Computed values

Within r2SCAN meta-GGA, Nb₅Ti [Cmmm] is found to have an interband ε_2 at 0.5 eV of 150, an interband ε_2 at 0.75 eV of 60, an interband ε_2 at 1 eV of 28, an interband ε_2 at 1.25 eV of 19, an interband ε_2 at 1.5 eV of 16 and an interband ε_2 at 2 eV of 15. Fe on Zn's site in Sr2Zn2O2SeS [P3m1] (site 1c at 2/3 1/3 0.26) was studied in r2SCAN with HSE06 band edges, where its no-phonon line energy for electron trapping by the defect in charge state +1 equals 1.93 eV, its reorganization energy for electron capture by the q = +1 defect equals 0.54 eV, its average vibrational quantum for electron capture by a centre of charge +1 equals 42 meV, its Huang–Rhys factor (lower bound) for electron capture in the +1 charge state equals 12.8, its classical barrier for nonradiative electron capture in the +1 charge state equals 0.88 eV and its luminescence band maximum for radiative capture of an electron by the defect with charge +1 equals 1.39 eV.